Calculated properties

formula, space group, theory, remark, result
Hf₂TaSe₂S₄, R3̄m, r²SCAN, -, "cell volume (hexagonal axes, Z = 6) 1270 Å³"
CsKLa2O4, P-6m2, r²SCAN, -, cell volume 159.1 Å³; number of formula units Z 1
barium iron niobium oxide (BaFe₂NbO₆), R3, MACE-MPA-0 (machine-learned potential), -, unit cell volume (hexagonal axes) 400.1 Å³; number of atoms in the cell 30
B3AlNAs2P, Amm2, GFN1-xTB (tight binding), -, unit cell volume (Z = 2) 201.3 Å³
TaV₃Si₃Ge, Pm, GGA-PBEsol, -, volume of the unit cell 111.0 Å³; number of formula units Z 1
NbCu₂Ag intermetallic, P4/mmm, PET-OMAD-S (machine-learned potential), -, unit cell volume (4 atoms) 57.22 Å³
beryllium zinc sulfide (BeZnS₂), I4̄2d, r²SCAN, -, cell volume V (Z = 4) 268.8 Å³; volume per atom 16.80 Å³
LaCu₂CmO₄, P3̄m1, r²SCAN, -, unit cell volume (8 atoms) 139.8 Å³; volume per atom 17.48 Å³
NaNbO3, R3c, PET-OMat-S+D3(BJ) (machine-learned potential), -, unit cell volume (hexagonal axes) 367.4 Å³; number of atoms in the cell 30
CaLaPdZn, F-43m, revTPSS, -, volume of the unit cell 374.6 Å³; number of atoms in the cell 16
iron manganese germanide (FeMn₄Ge₃), P4/mmm, HSEsol, doubtful, volume of the unit cell 124.5 Å³; number of formula units Z 1
α-cristobalite GeO₂, P4₁2₁2, PBEsol+D3(BJ), -, volume of the conventional unit cell 158.5 Å³; number of formula units Z 4
Zr₂CoCu intermetallic, P4/mmm, r²SCAN, -, conventional cell volume (4 atoms) 67.92 Å³
LaZnSi, I41md, GGA-PBEsol, -, conventional cell volume (12 atoms) 259.9 Å³
CdZnSe2, P3m1, PET-OMAD-S+D3(BJ) (machine-learned potential), -, unit-cell volume 97.48 Å³; number of formula units Z 1; volume per atom 24.37 Å³
lutetium hafnium oxide (Lu₂Hf₂O₇), C2/m, r²SCAN, -, conventional cell volume (44 atoms) 540.8 Å³